RbYO2 (space group #166), Ba atom occupying a Rb lattice site, in the growth that favours it most by r2SCAN with HSE06 band edges (remark: further charges may be stable) -> formation energy ΔEf with the Fermi level at the center of the bandgap -0.20 eV
sulvanite-type Cu3TaS4 (space group #215), S vacancy defect, in the growth that favours it most by r2SCAN with HSE06 band edges (remark: further charges may be stable) -> formation energy ΔEf with the Fermi level at the center of the bandgap 3.17 eV
CaLaGa3S7 (space group #4), H at an interstitial site, in the growth that favours it most by r2SCAN with HSE06 band edges -> formation energy ΔEf with the Fermi level at the center of the bandgap 1.00 eV
Mg2GeSiN4 (space group #31), Mg vacancy defect, in the growth that favours it most by r2SCAN with HSE06 band edges -> formation energy ΔEf with the Fermi level at the center of the bandgap 4.78 eV
ordered inverse spinel Zn2TiO4, Ti on the Zn site, site 4a at 0 0.24 0, in the growth that favours it most by r2SCAN with HSE06 band edges (remark: further charges may be stable) -> formation energy ΔEf with the Fermi level at the center of the bandgap -1.91 eV
CuGaSeS (space group #24), N atom occupying a S lattice site, in the growth that favours it most by r2SCAN with HSE06 band edges -> formation energy ΔEf with the Fermi level at the center of the bandgap 1.75 eV
rock-salt SrSe (space group #225), Nd atom occupying a Sr lattice site, in the growth that favours it most by r2SCAN+rVV10 with HSE06 band edges (remark: further charges may be stable) -> formation energy ΔEf with the Fermi level at the center of the bandgap -0.77 eV
MgZn4S5 (space group P3m1), Zn on S's site, site 1b at 1/3 2/3 0.82, in the growth that favours it most by r2SCAN with HSE06 band edges -> formation energy ΔEf with the Fermi level at the center of the bandgap 2.77 eV
SrBi6O4(PO4)4 (space group P-1), Bi vacancy, site 2i at 0.33 0.13 0.51, in the growth that favours it most by r2SCAN with HSE06 band edges (remark: further charges may be stable) -> formation energy ΔEf with the Fermi level at the center of the bandgap 1.41 eV
LN-type ZnSnO3, Li atom occupying a Zn lattice site, in the growth that favours it most by r2SCAN with HSE06 band edges -> formation energy ΔEf with the Fermi level at the center of the bandgap 1.14 eV
Rb2Zn2AsP (space group P-6m2), Ba on Rb's site, in the growth that favours it most by r2SCAN+rVV10 with HSE06 band edges -> formation energy ΔEf with the Fermi level at the center of the bandgap 0.45 eV
Tb3CuSnS7 (space group #173), N atom occupying a S lattice site, site 2b at 1/3 2/3 0.81, in the growth that favours it most by r2SCAN with HSE06 band edges (remark: further charges may be stable) -> formation energy ΔEf with the Fermi level at the center of the bandgap 2.44 eV
BaZrO3 (space group #167), Zr on the Ba site, in the growth that favours it most by r2SCAN with HSE06 band edges (remark: further charges may be stable) -> formation energy ΔEf with the Fermi level at the center of the bandgap -0.83 eV
BaMg5As4 (space group #164), Ba vacancy defect, in the growth that favours it most by r2SCAN with HSE06 band edges -> formation energy ΔEf with the Fermi level at the center of the bandgap 0.72 eV
Cd3BeTe4 (space group #121), H at an interstitial site, in the growth that favours it most by r2SCAN+rVV10 with HSE06 band edges -> formation energy ΔEf with the Fermi level at the center of the bandgap 1.84 eV
diamond cubic Si (space group Fd-3m), Te on Si's site, in the growth that favours it most by r2SCAN with HSE06 band edges (remark: further charges may be stable) -> formation energy ΔEf with the Fermi level at the center of the bandgap 1.96 eV